First-principles data

Q: What does PBEsol+DMFT give for orthorhombic VS$_{3}$ (#63) (remark: not the ground state)?
A: The highest long-lived on-site d-electron moment in the paramagnetic (PM) phase is 0.576 μ_B, the max. instantaneous d moment is 1.855 μ_B and the ratio of the quasiparticle effective mass to the band mass is 1.730.

Q: What does PBEsol+DMFT give for triclinic CsVS$_{3}$ (#2)?
A: The highest long-lived on-site d-electron moment in the paramagnetic (PM) phase is 0.602 μ_B, the max. instantaneous d moment is 1.838 μ_B and the ratio of the quasiparticle effective mass to the band mass is 1.813.

Task: estimate the PBEsol+DMFT result for tetragonal SrCo$_{2}$CuO$_{4}$ (#123).
Answer: highest long-lived on-site d-electron moment in the paramagnetic (PM) phase 2.811 μ_B and max. instantaneous d moment 2.857 μ_B

Task: estimate the PBEsol+DMFT result for tetragonal MnAl$_{4}$ (#87).
Answer: highest long-lived on-site d-electron moment in the paramagnetic (PM) phase 1.442 μ_B, max. instantaneous d moment 2.315 μ_B and ratio of the quasiparticle effective mass to the band mass 2.977

Task: estimate the PBEsol+DMFT result for Mn4PSbAs2 (Cm).
Answer: highest long-lived on-site d-electron moment in the paramagnetic (PM) phase 1.756 μ_B and max. instantaneous d moment 2.484 μ_B

Q: What does PBEsol+DMFT give for monoclinic FeNi$_{5}$ (#10)?
A: The highest long-lived on-site d-electron moment in the paramagnetic (PM) phase is 2.524 μ_B and the max. instantaneous d moment is 2.749 μ_B.

Task: estimate the PBEsol+DMFT result for Sc3FeIn3Ge2 (P-62m).
Answer: highest long-lived on-site d-electron moment in the paramagnetic (PM) phase 0.555 μ_B, max. instantaneous d moment 1.816 μ_B and ratio of the quasiparticle effective mass to the band mass 1.230

Task: estimate the PBEsol+DMFT result for a tetragonal Fe$_{4}$Ir(110) slab (#87) (13.7 Å thick).
Answer: highest long-lived on-site d-electron moment in the paramagnetic (PM) phase 2.715 μ_B and max. instantaneous d moment 2.882 μ_B